{"formula": "BaGa3In", "sg": "I4mm", "xc": "HISS", "unit-cell volume [Å³]": 243.4, "number of formula units Z": 2, "volume per atom [Å³]": 24.34}
{"formula": "rhombohedral GaSnTe", "sg": "R-3m, no. 166", "xc": "r²SCAN+rVV10", "unit-cell volume (hexagonal axes) [Å³]": 578.9, "number of formula units Z": 6, "volume per atom [Å³]": 32.16}
{"formula": "rhombohedral Bi2O3", "sg": "R-3c, no. 167", "xc": "HSE", "unit-cell volume (hexagonal axes, 30 atoms) [Å³]": 488.3, "volume per atom [Å³]": 16.28}
{"formula": "tetragonal SrIr2Si2", "sg": "P4/nmm, no. 129", "xc": "r²SCAN", "unit-cell volume [Å³]": 176.1, "number of formula units Z": 2, "volume per atom [Å³]": 17.61}
{"formula": "AuGa2Te5", "sg": "I4/m", "xc": "r²SCAN", "unit-cell volume (Z = 2) [Å³]": 454.9}
{"formula": "SiGe7", "sg": "Pmm2", "xc": "PET-MAD-S 1.6 (machine-learned potential)", "unit-cell volume (8 atoms) [Å³]": 180.3, "volume per atom [Å³]": 22.54}
{"formula": "orthorhombic Ti3Pt4Al", "sg": "Pmma, no. 51", "xc": "r²SCAN", "unit-cell volume [Å³]": 243.4, "number of formula units Z": 2}
{"formula": "C6H8P2O4", "sg": "P21/c", "xc": "rVV10", "unit-cell volume (Z = 2) [Å³]": 467.3}
{"formula": "IrAu5", "sg": "P-1", "xc": "SevenNet-0 (machine-learned potential)", "unit-cell volume (Z = 1) [Å³]": 104.6, "volume per atom [Å³]": 17.43}
{"formula": "hexagonal Fe2Si", "sg": "P63/mmc, no. 194", "xc": "GGA-PBE", "unit-cell volume (Z = 2) [Å³]": 68.55}
{"formula": "trigonal Ti2PtS4Se2", "sg": "P3m1, no. 156", "xc": "r²SCAN+rVV10", "unit-cell volume [Å³]": 182.9, "number of formula units Z": 1, "volume per atom [Å³]": 20.33}
{"formula": "orthorhombic ZrTiSi2", "sg": "Pmmm, no. 47", "xc": "LDA", "unit-cell volume [Å³]": 62.09, "number of formula units Z": 1}
{"formula": "L12 TiPd3", "sg": "Pm-3m, no. 221", "xc": "r²SCAN-L", "unit-cell volume (Z = 1) [Å³]": 60.12, "volume per atom [Å³]": 15.03}
{"formula": "A15 Nb3Pb", "sg": "Pm-3n, no. 223", "xc": "r²SCAN", "unit-cell volume [Å³]": 153.3, "number of formula units Z": 2, "volume per atom [Å³]": 19.16}
{"formula": "tetragonal GaMoO4F", "sg": "P4/nmm, no. 129", "xc": "PET-MAD-S 1.6 (machine-learned potential)", "unit-cell volume (14 atoms) [Å³]": 182.7}
{"formula": "rhombohedral La2Ni16Ga", "sg": "R3m, no. 160", "xc": "r²SCAN", "unit-cell volume (hexagonal axes, 57 atoms) [Å³]": 734.2, "volume per atom [Å³]": 12.88}
{"formula": "Na2MgZnSTe2", "sg": "Cm", "xc": "PET-OMAD-S (machine-learned potential)", "unit-cell volume (14 atoms) [Å³]": 372.7, "volume per atom [Å³]": 26.62}
{"formula": "tetragonal Nb2WAu2", "sg": "I4/mmm, no. 139", "xc": "r²SCAN", "unit-cell volume (Z = 2) [Å³]": 171.7}
{"formula": "tetragonal Ti4FeRh", "sg": "P4/mmm, no. 123", "xc": "r²SCAN", "unit-cell volume [Å³]": 88.14, "number of formula units Z": 1}
{"formula": "orthorhombic Rb3IO5", "sg": "Cmcm, no. 63", "xc": "r²SCAN", "unit-cell volume [Å³]": 699.5, "number of formula units Z": 4}
{"formula": "trigonal Bi2Mg4O9", "sg": "P-3c1, no. 165", "xc": "r²SCAN", "unit-cell volume [Å³]": 344.4, "number of atoms in the cell": 30}
{"formula": "BaBiMn3AlO7", "sg": "P31c", "xc": "HSE", "unit-cell volume (26 atoms) [Å³]": 379.9}
{"formula": "monoclinic HfWV2O8", "sg": "P2, no. 3", "xc": "PET-OMat-S (machine-learned potential)", "unit-cell volume (Z = 1) [Å³]": 155.6}
{"formula": "RbPb2Ta3O10", "sg": "Amm2", "xc": "r²SCAN", "unit-cell volume [Å³]": 479.0, "number of formula units Z": 2}
{"formula": "monoclinic PbHg2S3", "sg": "Cc, no. 9", "xc": "LDA", "unit-cell volume (Z = 4) [Å³]": 602.2, "volume per atom [Å³]": 25.09}
{"formula": "tetragonal CaLaFeO4", "sg": "I4mm, no. 107", "xc": "r²SCAN+U", "unit-cell volume [Å³]": 182.7, "number of atoms in the cell": 14}
{"formula": "tetragonal NaBaClF2", "sg": "P4mm, no. 99", "xc": "r²SCAN", "unit-cell volume (5 atoms) [Å³]": 115.0}
{"formula": "monoclinic RbB5C", "sg": "Pm, no. 6", "xc": "r²SCAN", "unit-cell volume [Å³]": 218.2, "number of atoms in the cell": 21}
{"formula": "monoclinic La12Co5Pt", "sg": "C2/m, no. 12", "xc": "r²SCAN+rVV10", "unit-cell volume [Å³]": 1099, "number of formula units Z": 2, "volume per atom [Å³]": 30.54}
{"formula": "rhombohedral GeSi3", "sg": "R3m, no. 160", "xc": "optB86b-vdW", "unit-cell volume (hexagonal axes) [Å³]": 251.0, "number of formula units Z": 3}
{"formula": "triclinic Zn16RuSi15O48", "sg": "P1, no. 1", "xc": "r²SCAN", "unit-cell volume [Å³]": 884.0, "number of atoms in the cell": 80, "volume per atom [Å³]": 11.05}
{"formula": "RhMo2O6", "sg": "P42/mnm", "xc": "r²SCAN", "unit-cell volume [Å³]": 195.5, "number of atoms in the cell": 18}